CaBeF₄ (calcium tetrafluoroberyllate) [No. 141] | r2SCAN | net moment: 0.00 μB/formula unit
MoWFe2Ga4Ge4 [I-42m] | LDA (remark: another spin order may be lower) | M_tot per f.u.: 3.94 μ_B
Mg₁₄VGa [No. 38] | r2SCAN | net moment: 0.00 μB/formula unit
Y2Os2I [R-3m] | r2SCAN+rVV10 | total moment μ_tot: 0.00 μB per formula unit
SrO [I-43d] | r2SCAN | total magnetic moment: 0.00 μB/formula unit
Ti2Au3 [Cmcm] | BEEF-vdW (remark: another spin order may be lower) | magnetic moment: 1.72 μB per formula unit
Co₂Pt₂Ni₃ [No. 166] | PBEsol (remark: another spin order may be lower) | total magnetic moment per formula unit: 5.97 μB
MgZn₂P₂ [No. 43] | r2SCAN+rVV10 | net magnetic moment: 0.00 μB/formula unit
Y3Ir2In3 [P-62m] | r2SCAN | total spin moment: 0.00 μB/formula unit
CrAl₂ [No. 141] | HSE06 (remark: another spin order may be lower) | total spin moment per formula unit: 3.32 μB
CoNiCu [No. 107] | r2SCAN (remark: another spin order may be lower) | M_tot per f.u.: 2.47 μ_B
CrNi3S4 [P-43m] | r2SCAN | total spin moment: 1.77 μB/formula unit